Na2Pt3Te4 (space group Fmmm); PET-MAD-S 1.6 (machine-learned potential); unit-cell volume (Z = 4): 959.5 Å³; volume per atom: 26.65 Å³
Co2Au3 (space group R-3m); EAM (force field); unit-cell volume (hexagonal axes, 15 atoms): 221.0 Å³
RbV4O10 (space group C2/m); PBE+U; unit-cell volume: 435.9 Å³; number of atoms in the cell: 30
CaPdSb (space group Pnma); DFT-r2SCAN; unit-cell volume (12 atoms): 271.8 Å³
Li2TcO3 (space group R-3c); DFT-r2SCAN; unit-cell volume (hexagonal axes): 311.8 Å³; number of atoms in the cell: 36
AgMnCdAlO4 (space group I-4); DFT-PBEsol; unit-cell volume: 213.6 Å³; number of atoms in the cell: 16
brownmillerite-type Ca2Al2O5; DFT-r2SCAN; unit-cell volume (36 atoms): 405.4 Å³
CdAu2Al (space group P4/mmm); DFT-HSE06; unit-cell volume: 70.95 Å³; number of atoms in the cell: 4
In4AlAs4Sb (space group I-4); PET-OMAD-S (machine-learned potential); unit-cell volume (20 atoms): 562.9 Å³; volume per atom: 28.15 Å³
Os2Al3 (space group I4/mmm); r2SCAN+rVV10; unit-cell volume: 135.9 Å³; number of atoms in the cell: 10
Hg2CdSe2S (space group Cmc21); r2SCAN+rVV10; unit-cell volume: 663.1 Å³; number of formula units Z: 4
PdRuNi2Ge2Si2 (space group Pm); PET-OMat-S (machine-learned potential); unit-cell volume (Z = 2): 223.1 Å³; volume per atom: 13.94 Å³